[PET-OMat-S (machine-learned potential)] ZrW2MoSi8 [Pmmm]: volume of the conventional unit cell = 171.7 Å³, number of atoms in the cell = 12
[GGA-PBEsol] Ta2CrIr [P4/mmm]: unit-cell volume = 60.42 Å³, number of formula units Z = 1
[r2SCAN+rVV10] HgZn2Se3 [Cc]: unit cell volume = 584.9 Å³, number of formula units Z = 4
[PET-OMAD-S (machine-learned potential)] indium monobismuthide [P63/mmc] (remark: doubtful: it relaxed to a cell whose proportions differ from the given one's by over 8%): volume of the unit cell (Z = 2) = 120.9 Å³
[r²SCAN] LiMgCuSi2 [I-4m2]: unit cell volume = 153.7 Å³, number of formula units Z = 2, volume per atom = 15.37 Å³
[SevenNet-l3i5 (machine-learned potential)] ordered Cd0.5Zn0.5O [P4/mmm]: volume of the unit cell = 48.61 Å³, number of atoms in the cell = 4, volume per atom = 12.15 Å³
[PET-MAD-S 1.6 (machine-learned potential)] WS3 [P6/mmm]: cell volume V = 325.1 Å³, number of formula units Z = 3
[r²SCAN] Mn2VSbO6 [R3]: cell volume V (hexagonal axes) = 341.1 Å³, number of formula units Z = 3
[r²SCAN] In2Ga3Bi [C2/m]: conventional cell volume = 614.6 Å³, number of atoms in the cell = 24
[B3LYP] orthorhombic calcium dibromide: cell volume V = 212.1 Å³, number of atoms in the cell = 6
[MACE-MPA-0 (machine-learned potential)] Ba2TiRuO6 [Pmm2]: volume of the conventional unit cell (10 atoms) = 133.8 Å³
[PW91] Co2MoVP4 [P-6m2]: conventional cell volume (8 atoms) = 105.3 Å³, volume per atom = 13.16 Å³